DFT results

1. SrCu5P3 (Cmcm), (010) surface: r²SCAN electron work function 4.33 eV
2. Ni2DyGe2 (100) surface (#139), 8.1 Å film: GGA-PBEsol electron work function 4.20 eV
3. TaMn$_{2}$Ge (Fm$\bar{3}$m, No. 225), (110) face, 8.3 Å film: WC electron work function 4.31 eV
4. Ni3Pt2Ga10 (R-3m), (01-18) surface, no spin: r²SCAN electron work function 4.53 eV
5. YZr$_{2}$Ga (Cmcm, No. 63), (110) face, 4.2 Å film: LDA electron work function 3.28 eV
6. Ta$_{4}$Nb$_{2}$W$_{3}$ (P$\bar{3}$m1, No. 164), (01$\bar{1}$3) face: r²SCAN electron work function 4.73 eV
7. YbNi$_{4}$Au (F$\bar{4}$3m, No. 216), (110) face, outermost layer 2 Ni, subsurface YbNi$_{2}$Au: r²SCAN electron work function 4.09 eV
8. C14 MoBe2 (P63/mmc), (10-11) surface, ending in half a plane of Mo over MoBe: r²SCAN electron work function 4.10 eV
9. La$_{2}$RhBi$_{4}$ (P$\bar{4}$m2, No. 115), (100) face, outermost layer a half-occupied layer of LaBi$_{2}$, subsurface LaRhBi$_{2}$: r2SCAN+rVV10 electron work function 4.11 eV
10. Ag3BiTe4 (C2/m), (001) surface, ending in Ag2Te2 over Te: r2SCAN+rVV10 electron work function 5.29 eV
11. Ca$_{2}$Cu$_{5}$Al$_{5}$ (Pmmm, No. 47), (001) face, outermost layer Cu, subsurface 2 Al: r²SCAN electron work function 4.41 eV
12. Fe$_{3}$Co$_{3}$Pt$_{2}$Ni$_{2}$ (P4mm, No. 99), (110) face, 3.9 Å film: GGA-PBEsol electron work function 5.17 eV
13. RhPb (P6/mmm, No. 191), (10$\bar{1}$1) face, outermost layer a half-occupied layer of Rh, subsurface Pb: r²SCAN electron work function 4.30 eV
14. Zr$_{2}$Al (I4/mcm, No. 140), (112) face: r²SCAN electron work function 3.64 eV
15. La5NiGa2 (Pbam), (010) surface, ending in La over LaNi: r²SCAN electron work function 2.85 eV
16. CaPt$_{5}$ (P6/mmm, No. 191), (0001) face, outermost layer CaPt$_{2}$, subsurface 3 Pt: r²SCAN electron work function 4.63 eV
17. BaPd (Cmcm, No. 63), (001) face, outermost layer BaPd, subsurface BaPd: r²SCAN electron work function 2.54 eV
18. LiZrSe2, (11-20) film, about 11 Å thick, with Te for the outermost Se: r²SCAN electron work function 4.46 eV
19. HfTa$_{2}$Nb$_{2}$ (R$\bar{3}$m, No. 166), (10$\bar{1}$0) face, 10.9 Å film: GGA-PBEsol electron work function 3.81 eV
20. Ti$_{2}$NbAl (Cmcm, No. 63), (010) face: r²SCAN electron work function 4.53 eV
21. V$_{6}$CoGa (Pm$\bar{3}$, No. 200), (100) face, outermost layer V, subsurface V$_{2}$Co: r²SCAN electron work function 4.00 eV
22. Li$_{2}$Mg$_{2}$Ag$_{5}$ (I4/mmm, No. 139), (110) face: r²SCAN electron work function 3.87 eV
23. Zr3Ta2C5 (C2/m), (100) surface, 9.3 Å film: TM electron work function 4.57 eV
24. Co$_{3}$SiN$_{4}$ (Pmn2$_{1}$, No. 31), (230) face: r²SCAN electron work function 5.06 eV
25. Th3P4-type La$_{3}$Te$_{4}$, (211) face, outermost layer Te, subsurface Te and La: r2SCAN+rVV10 electron work function 4.10 eV
26. Ca$_{3}$Au$_{3}$In (Pnma, No. 62), (101) face, outermost layer 2 Au, subsurface Au: r²SCAN electron work function 3.45 eV
27. WB, thin (100)-oriented layer, about 10 Å thick, with Fe for the outermost W: HSE (remark: doubtful) electron work function 4.25 eV
28. Ca$_{4}$MgAu (F$\bar{4}$3m, No. 216), (110) face, outermost layer Mg, subsurface 5 Ca: r²SCAN electron work function 2.94 eV
29. SrMgPdSn2 (P4/nmm), (100) surface, ending in SrMgPdSn2 over SrMgPdSn2: r²SCAN electron work function 3.86 eV
30. ThMnSi$_{2}$ (Cmcm, No. 63), (061) face: r²SCAN electron work function 3.67 eV
31. La$_{2}$Ni$_{2}$Sn (P4/mbm, No. 127), (100) face, 11.2 Å film: optB86b-vdW electron work function 2.72 eV
32. FeB-type HfSi (Pnma), (001) surface: r²SCAN electron work function 3.74 eV